Au₅GaSn (space group P4/mmm) by r2SCAN -> permittivity at 633 nm (ε1) -20, permittivity at 633 nm (ε2) 11
Sc₆GeAs₃P₂ (space group C2/m) by r2SCAN -> permittivity at 633 nm (ε1) 6.9, permittivity at 633 nm (ε2) 11
YbCu₃Mn₄O₁₂ (space group Im3̄) by r2SCAN+U -> permittivity at 633 nm (ε1) 6.9, permittivity at 633 nm (ε2) 5.0
Ca₃MnAl₃Si₂ (space group P6̄2m) by r2SCAN -> permittivity at 633 nm (ε1) 7.8, permittivity at 633 nm (ε2) 18
Ti₂O (space group Cmcm) by r2SCAN -> permittivity at 633 nm (ε1) -0.45, permittivity at 633 nm (ε2) 21
AgAu₄Bi (space group F4̄3m) by r2SCAN -> permittivity at 633 nm (ε1) -2.4, permittivity at 633 nm (ε2) 18
TaRuIrZn (space group F4̄3m) by r2SCAN -> permittivity at 633 nm (ε1) 19, permittivity at 633 nm (ε2) 27
LaPd2As2 (space group I4/mmm) by r2SCAN -> permittivity at 633 nm (ε1) 2.9, permittivity at 633 nm (ε2) 12
NiSn2 (space group Fm-3m) by r2SCAN -> permittivity at 633 nm (ε1) -10, permittivity at 633 nm (ε2) 47
Ti2Rh5Si (space group Pbam) by r2SCAN -> permittivity at 633 nm (ε1) 18, permittivity at 633 nm (ε2) 31
CaLaNi₂P₂ (space group P3̄m1) by r2SCAN -> permittivity at 633 nm (ε1) 4.9, permittivity at 633 nm (ε2) 15
CaAuIn₄ (space group Cmcm) by r2SCAN -> permittivity at 633 nm (ε1) -16, permittivity at 633 nm (ε2) 26
La₃Ni₈Zn (space group R3m) by r2SCAN -> permittivity at 633 nm (ε1) 2.7, permittivity at 633 nm (ε2) 25
CaCu5-type GdFe₅ by r2SCAN -> permittivity at 633 nm (ε1) -0.34, permittivity at 633 nm (ε2) 20
PdCuAg4 (space group C2/m) by r2SCAN -> permittivity at 633 nm (ε1) -9.0, permittivity at 633 nm (ε2) 8.9
La4FeBi2 (space group I4/mmm) by r2SCAN+rVV10 -> permittivity at 633 nm (ε1) 7.0, permittivity at 633 nm (ε2) 14
Ca₂YIn₉ (space group P4/mmm) by r2SCAN -> permittivity at 633 nm (ε1) -27, permittivity at 633 nm (ε2) 19
Pd₄BiAs (space group C2/c) by r2SCAN -> permittivity at 633 nm (ε1) -2.6, permittivity at 633 nm (ε2) 19
W₃MoTe₂Se₂S₄ (space group P3m1) by r2SCAN+rVV10 -> permittivity at 633 nm (ε1) 18, permittivity at 633 nm (ε2) 8.0
La₃Ir₂Ge₇ (space group Cmmm) by r2SCAN -> permittivity at 633 nm (ε1) 3.6, permittivity at 633 nm (ε2) 22
CaLaTe₂ (space group P4/mmm) by r2SCAN+rVV10 -> permittivity at 633 nm (ε1) 2.2, permittivity at 633 nm (ε2) 1.9
BaZnInBi₂ (space group C2/m) by r2SCAN+rVV10 -> permittivity at 633 nm (ε1) 4.8, permittivity at 633 nm (ε2) 19
HfTiN₂ (space group I4₁/amd) by r2SCAN -> permittivity at 633 nm (ε1) -9.6, permittivity at 633 nm (ε2) 2.1
Sc₅PS₄ (space group Immm) by r2SCAN -> permittivity at 633 nm (ε1) -2.5, permittivity at 633 nm (ε2) 2.2